Computed values

YbNi in Pnma / r²SCAN (remark: the magnetic order is undecided) / net magnetization: 0.00 μB/atom
zuktamrurite (iron diphosphide) / r²SCAN / hole eff. mass (directional harmonic avg.): 1.633 mₑ
MgScBS4 in Pnma / r²SCANh / mean atomic volume: 19.4 Å³ per atom
Na2CdPb in F-43m / PBE / net magnetization: 0.00 μB/atom
Pb2BiNbO6 in R3 / HSE06 / net magnetization: 0.00 μB/atom
barium metaantimonate in P-31m / r²SCAN+rVV10 / heat of formation: -2.13 eV atom⁻¹
Gd3RhPt2Sn3 in P-62m / PBE / heat of formation: -1.04 eV atom⁻¹
Y3Tc in Pnma / a learned potential, at 300 K with vibrations, on a structure that the potential relaxed and DFT didn't / V(300 K) from an ML potential including phonons: 26.77 Å³ per atom
antifluorite disodium selenide / HSE06@PBE / calculated bandgap energy: 2.96 eV
NaBiO2 in C2/c / PBE / density of states effective mass of holes mdh: 0.953 mₑ / VB1–VB2 splitting at the VBM: 0.64 eV
WC-type tantalum(III) nitride, under 3 GPa pressure / PBEsol / calculated bandgap energy: 0.00 eV [experimental value: TaN (ε, hexagonal B35) at ambient pressure: band gap = 0 eV (a metal, no gap)]
MgZnO2, thin (11-20)-oriented layer, ~8 Å thick ({110} of the parent cubic lattice) / PBE / calculated bandgap energy: 1.98 eV
I-copper tungsten sulfide / HSE06+D3 / heat of formation: -0.40 eV atom⁻¹
ZrPbSi2O8 in Pmmm / HSE06 / calculated bandgap energy: 1.76 eV
Hf2N2S in P-3m1 / r²SCAN / net magnetization: 0.00 μB/atom
CaCd(CO3)2 in R32 / DD-RSH-CAM with spin-orbit coupling / calculated bandgap energy: 7.91 eV